Simulation summary

We ran r2SCAN on the (100) surface of ZrP2O7 (space group Pa-3) and found that its VBM depth below vacuum is 8.62 eV.
When SrSn3Te4 (01-18) (space group R-3m, rhombohedral) is calculated with r2SCAN+rVV10, the VBM depth below vacuum is 4.27 eV.
We ran r2SCAN on Ba3BO4F (1 1 2) (space group I4/mcm, tetragonal) and found that its VBM depth below vacuum is 4.33 eV.
We ran HSE06 on K4SnO4 (-1 1 3) (space group P-1, triclinic) (top layer O, then K, from the bulk band edges) and found that its VBM depth below vacuum is 5.14 eV.
We ran r2SCAN on the (0001) surface of SiN (space group P63/mmc) and found that its VBM depth below vacuum is 6.13 eV.
When AgAl2SbSe2 (0 0 1) (space group I-4m2, tetragonal) is calculated with r2SCAN+rVV10, the VBM depth below vacuum is 5.10 eV.
When a sheet of C3N2H4I (space group C2/m) (2 layers) is calculated with MS1, the VBM depth below vacuum is 5.68 eV.
We ran HSE06 on SrIn2Se4 (0 1 0) (space group Fddd, orthorhombic) (top layer half a layer of Sr, then Se, In2Se2, Se and Sr, from the bulk band edges) and found that its VBM depth below vacuum is 4.92 eV.
We ran PBEsol on Cs2RbAsF6 (1 1 0) (space group Fm-3m, cubic) (slab thickness = 6.6 Å) and found that its VBM depth below vacuum is 5.05 eV.
When the (110) surface of ThTi2O6 (space group C2/c) (ending in O over O and ThTiO, from the bulk band edges) is calculated with HSE06, the VBM depth below vacuum is 7.55 eV.
When Pb4Zr3TiO12 (0 1 0) (space group Cm, monoclinic) (top layer half a layer of Pb2Zr2O2, then O, from the bulk band edges) is calculated with r2SCAN, the VBM depth below vacuum is 5.14 eV.
When CuBiO3 (0 0 1) (space group P2_1/c, monoclinic) (slab thickness = 4.2 Å) is calculated with PBEsol, the VBM depth below vacuum is 5.32 eV.
When paraelectric hexagonal YMnO3 (10-11) (space group P6_3/mmc, hexagonal) (top layer half a layer of Y, then 2 O, from the bulk band edges) is calculated with HSE06, the VBM depth below vacuum is 4.61 eV.
We ran r2SCAN+rVV10 on the (130) surface of Ca2BiO4 (space group Pbam) and found that its VBM depth below vacuum is 4.71 eV.
We ran HSE06 on AgTi4(PO4)6 (1 0 0) (space group P-1, triclinic) (top layer O (out of AgO2), then O, from the bulk band edges) and found that its VBM depth below vacuum is 9.33 eV.
We ran HSE06 on CoGa2S4 (0 0 1) (space group I-4, tetragonal) (top layer half a layer of Ga, then 2 S, from the bulk band edges) and found that its VBM depth below vacuum is 6.91 eV.